Simulation summary

Mn4Nb2O9 (No. 165) / DFT (LDA) / cell volume V (Z = 2): 320.4 Å³
Zn3Hg3Se2Te4 (P3m1) / PET-MAD-S 1.6 (machine-learned potential) / cell volume V (12 atoms): 358.6 Å³ / volume per atom: 29.88 Å³